DFT results

[DFT-r2SCAN] AgRu3Sc4 (space group P4/mmm, #123): unscreened free-electron (Drude) plasma energy = 4.52 eV, lowest of the three principal unscreened plasma energies = 4.35 eV, energy of the lowest plasmon mode = 10.95 eV, plasmonic figure of merit −ε′/ε″ at 633 nm = 0.22, solar absorptance α_s (opaque) = 42 %, T_vis of a 10 nm film = 33 %